LuMnOP (space group Pmc21) by r2SCAN shifted to the HSE06 gap -> theoretical energy difference ΔE (absorption onset minus band gap) 0.05 eV, optical absorption edge at 10 μm⁻¹ (direct transitions only) 2.04 eV, coefficient of direct absorption for 589 nm light 13 per μm, ideal PCE at 0.5 μm absorber thickness (direct transitions only) 8.7 %
FeI6Rh (space group P-31m) by r2SCAN+U+rVV10 shifted to the HSE06 gap -> theoretical energy difference ΔE (absorption onset minus band gap) 0.18 eV, optical absorption edge at 10 μm⁻¹ (direct transitions only) 1.85 eV, coefficient of direct absorption for 589 nm light 27 per μm, ideal PCE at 0.5 μm absorber thickness (direct transitions only) 24.8 %
AgSbSeS (space group R3m) by r2SCAN+rVV10 shifted to the HSE06 gap -> theoretical energy difference ΔE (absorption onset minus band gap) 0.30 eV, optical absorption edge at 10 μm⁻¹ (direct transitions only) 2.11 eV, coefficient of direct absorption for 589 nm light 9.8 per μm, ideal PCE at 0.5 μm absorber thickness (direct transitions only) 19.6 %
Cd3O2S (space group Cc) by r2SCAN shifted to the HSE06 gap -> theoretical energy difference ΔE (absorption onset minus band gap) 0.04 eV, optical absorption edge at 10 μm⁻¹ (direct transitions only) 2.21 eV, coefficient of direct absorption for 589 nm light 9.5 per μm, ideal PCE at 0.5 μm absorber thickness (direct transitions only) 31.7 %
C10H8N2O5 (space group Ima2) by r2SCAN+rVV10 shifted to the HSE06 gap -> theoretical energy difference ΔE (absorption onset minus band gap) 0.61 eV, optical absorption edge at 10 μm⁻¹ (direct transitions only) 4.35 eV, coefficient of direct absorption for 589 nm light 0.090 per μm, ideal PCE at 0.5 μm absorber thickness (direct transitions only) 9.1 %
Sr2MgBi2 (space group Cmc21) by r2SCAN shifted to the HSE06 gap+SOC -> theoretical energy difference ΔE (absorption onset minus band gap) 0.23 eV, optical absorption edge at 10 μm⁻¹ (direct transitions only) 1.77 eV, coefficient of direct absorption for 589 nm light 23 per μm, ideal PCE at 0.5 μm absorber thickness (direct transitions only) 13.6 %
As2CsK2Rb3 (space group P3m1) by r2SCAN+rVV10 shifted to the HSE06 gap -> theoretical energy difference ΔE (absorption onset minus band gap) 0.32 eV, optical absorption edge at 10 μm⁻¹ (direct transitions only) 1.79 eV, coefficient of direct absorption for 589 nm light 34 per μm, ideal PCE at 0.5 μm absorber thickness (direct transitions only) 14.0 %
Cl5In2LiV (space group Cmc21) by r2SCAN+U+rVV10 shifted to the HSE06 gap -> theoretical energy difference ΔE (absorption onset minus band gap) 0.05 eV, optical absorption edge at 10 μm⁻¹ (direct transitions only) 4.08 eV, coefficient of direct absorption for 589 nm light 0.00 per μm, ideal PCE at 0.5 μm absorber thickness (direct transitions only) 15.0 %
AsCr2K2Se6 (space group C2/m) by r2SCAN+rVV10 shifted to the HSE06 gap -> theoretical energy difference ΔE (absorption onset minus band gap) 0.49 eV, optical absorption edge at 10 μm⁻¹ (direct transitions only) 2.10 eV, coefficient of direct absorption for 589 nm light 10 per μm, ideal PCE at 0.5 μm absorber thickness (direct transitions only) 12.5 %
Na4Cr3VSe8 (space group R-3m) by r2SCAN shifted to the HSE06 gap -> theoretical energy difference ΔE (absorption onset minus band gap) 0.00 eV, coefficient of direct absorption for 589 nm light 4.0 per μm, ideal PCE at 0.5 μm absorber thickness (direct transitions only) 33.0 %
Br5ClOs (space group P-1) by r2SCAN+rVV10 shifted to the HSE06 gap -> theoretical energy difference ΔE (absorption onset minus band gap) 0.08 eV, optical absorption edge at 10 μm⁻¹ (direct transitions only) 0.83 eV, ideal PCE at 0.5 μm absorber thickness (direct transitions only) 21.7 %
Br4CsKPb (space group I4mm) by r2SCAN shifted to the HSE06 gap+SOC -> theoretical energy difference ΔE (absorption onset minus band gap) 0.00 eV, optical absorption edge at 10 μm⁻¹ (direct transitions only) 3.26 eV, coefficient of direct absorption for 589 nm light 4.7 per μm, ideal PCE at 0.5 μm absorber thickness (direct transitions only) 22.8 %
Bi3MnO6 (space group Cmc21) by r2SCAN+U shifted to the HSE06 gap -> theoretical energy difference ΔE (absorption onset minus band gap) 0.30 eV, optical absorption edge at 10 μm⁻¹ (direct transitions only) 2.48 eV, coefficient of direct absorption for 589 nm light 0.34 per μm, ideal PCE at 0.5 μm absorber thickness (direct transitions only) 16.5 %
GeI2 (germanium diiodide) (space group P63mc) by r2SCAN+rVV10 shifted to the HSE06 gap -> theoretical energy difference ΔE (absorption onset minus band gap) 0.23 eV, optical absorption edge at 10 μm⁻¹ (direct transitions only) 3.06 eV, coefficient of direct absorption for 589 nm light 0.00 per μm, ideal PCE at 0.5 μm absorber thickness (direct transitions only) 7.4 %
Ni3Se8V2 (space group Pbam) by r2SCAN shifted to the HSE06 gap -> theoretical energy difference ΔE (absorption onset minus band gap) 0.19 eV, optical absorption edge at 10 μm⁻¹ (direct transitions only) 0.98 eV, coefficient of direct absorption for 589 nm light 38 per μm, ideal PCE at 0.5 μm absorber thickness (direct transitions only) 17.6 %
Cl6InTl5 (space group C2/m) by r2SCAN+rVV10 shifted to the HSE06 gap -> theoretical energy difference ΔE (absorption onset minus band gap) 0.03 eV, optical absorption edge at 10 μm⁻¹ (direct transitions only) 3.64 eV, coefficient of direct absorption for 589 nm light 0.00 per μm, ideal PCE at 0.5 μm absorber thickness (direct transitions only) 8.7 %
N8Na4NpPa3 (space group R-3m) by r2SCAN shifted to the HSE06 gap -> theoretical energy difference ΔE (absorption onset minus band gap) 0.20 eV, optical absorption edge at 10 μm⁻¹ (direct transitions only) 3.39 eV, coefficient of direct absorption for 589 nm light 0.00 per μm, ideal PCE at 0.5 μm absorber thickness (direct transitions only) 10.9 %
Ca2HfS4 (space group Pbam) by r2SCAN shifted to the HSE06 gap -> theoretical energy difference ΔE (absorption onset minus band gap) 0.44 eV, optical absorption edge at 10 μm⁻¹ (direct transitions only) 3.84 eV, coefficient of direct absorption for 589 nm light 0.00 per μm, ideal PCE at 0.5 μm absorber thickness (direct transitions only) 6.5 %
Cl6CrH2 (space group C2/c) by r2SCAN+U+rVV10 shifted to the HSE06 gap -> theoretical energy difference ΔE (absorption onset minus band gap) 0.09 eV, optical absorption edge at 10 μm⁻¹ (direct transitions only) 1.61 eV, ideal PCE at 0.5 μm absorber thickness (direct transitions only) 29.9 %
Ga2Na2Se3Te (space group C2) by r2SCAN+rVV10 shifted to the HSE06 gap -> theoretical energy difference ΔE (absorption onset minus band gap) 0.14 eV, optical absorption edge at 10 μm⁻¹ (direct transitions only) 3.63 eV, coefficient of direct absorption for 589 nm light 0.00 per μm, ideal PCE at 0.5 μm absorber thickness (direct transitions only) 6.5 %
Na3Pu2SbTe6 (space group C2/m) by r2SCAN+rVV10 shifted to the HSE06 gap -> theoretical energy difference ΔE (absorption onset minus band gap) 0.17 eV, optical absorption edge at 10 μm⁻¹ (direct transitions only) 2.31 eV, coefficient of direct absorption for 589 nm light 1.6 per μm, ideal PCE at 0.5 μm absorber thickness (direct transitions only) 19.6 %
Cd2OS (space group Cmc21) by r2SCAN shifted to the HSE06 gap -> theoretical energy difference ΔE (absorption onset minus band gap) 0.21 eV, optical absorption edge at 10 μm⁻¹ (direct transitions only) 2.89 eV, coefficient of direct absorption for 589 nm light 6.3 per μm, ideal PCE at 0.5 μm absorber thickness (direct transitions only) 26.0 %
AgGaHg2S4 (space group I-42m) by r2SCAN shifted to the HSE06 gap -> theoretical energy difference ΔE (absorption onset minus band gap) 0.08 eV, optical absorption edge at 10 μm⁻¹ (direct transitions only) 2.58 eV, coefficient of direct absorption for 589 nm light 7.4 per μm, ideal PCE at 0.5 μm absorber thickness (direct transitions only) 30.9 %
Ba6Hf5S16 (space group I4/mmm) by r2SCAN+rVV10 shifted to the HSE06 gap -> theoretical energy difference ΔE (absorption onset minus band gap) 0.63 eV, optical absorption edge at 10 μm⁻¹ (direct transitions only) 2.51 eV, coefficient of direct absorption for 589 nm light 1.3 per μm, ideal PCE at 0.5 μm absorber thickness (direct transitions only) 14.5 %
SrAgGe2O6 (space group C2/c) by r2SCAN shifted to the HSE06 gap -> theoretical energy difference ΔE (absorption onset minus band gap) 0.05 eV, optical absorption edge at 10 μm⁻¹ (direct transitions only) 2.07 eV, coefficient of direct absorption for 589 nm light 23 per μm, ideal PCE at 0.5 μm absorber thickness (direct transitions only) 18.9 %
As2Ca2CsK (space group P4mm) by r2SCAN+rVV10 shifted to the HSE06 gap -> theoretical energy difference ΔE (absorption onset minus band gap) 0.50 eV, optical absorption edge at 10 μm⁻¹ (direct transitions only) 2.79 eV, coefficient of direct absorption for 589 nm light 0.00 per μm, ideal PCE at 0.5 μm absorber thickness (direct transitions only) 11.1 %
MgPd2Sb2Ti (space group I-42d) by r2SCAN shifted to the HSE06 gap -> theoretical energy difference ΔE (absorption onset minus band gap) 0.37 eV, optical absorption edge at 10 μm⁻¹ (direct transitions only) 1.24 eV, coefficient of direct absorption for 589 nm light 47 per μm, ideal PCE at 0.5 μm absorber thickness (direct transitions only) 16.2 %
Mn3Ni3O16Te2 (space group Cm) by r2SCAN+U shifted to the HSE06 gap -> theoretical energy difference ΔE (absorption onset minus band gap) 0.72 eV, optical absorption edge at 10 μm⁻¹ (direct transitions only) 2.70 eV, coefficient of direct absorption for 589 nm light 0.94 per μm, ideal PCE at 0.5 μm absorber thickness (direct transitions only) 13.1 %
AlB12H12 (space group P-1) by r2SCAN+rVV10 shifted to the HSE06 gap -> theoretical energy difference ΔE (absorption onset minus band gap) 0.13 eV, optical absorption edge at 10 μm⁻¹ (direct transitions only) 4.44 eV, coefficient of direct absorption for 589 nm light 0.35 per μm, ideal PCE at 0.5 μm absorber thickness (direct transitions only) 5.3 %
GaH2K (space group Pnma) by r2SCAN shifted to the HSE06 gap -> theoretical energy difference ΔE (absorption onset minus band gap) 0.06 eV, optical absorption edge at 10 μm⁻¹ (direct transitions only) 2.39 eV, coefficient of direct absorption for 589 nm light 0.00 per μm, ideal PCE at 0.5 μm absorber thickness (direct transitions only) 14.7 %
La2NdO4PrSe3 (space group Amm2) by r2SCAN shifted to the HSE06 gap (remark: 4f levels left out) -> theoretical energy difference ΔE (absorption onset minus band gap) 0.10 eV, optical absorption edge at 10 μm⁻¹ (direct transitions only) 2.46 eV, coefficient of direct absorption for 589 nm light 0.00 per μm, ideal PCE at 0.5 μm absorber thickness (direct transitions only) 14.1 %
Ba2HP (space group P21/c) by r2SCAN+rVV10 shifted to the HSE06 gap -> theoretical energy difference ΔE (absorption onset minus band gap) 0.10 eV, optical absorption edge at 10 μm⁻¹ (direct transitions only) 2.31 eV, coefficient of direct absorption for 589 nm light 2.2 per μm, ideal PCE at 0.5 μm absorber thickness (direct transitions only) 23.7 %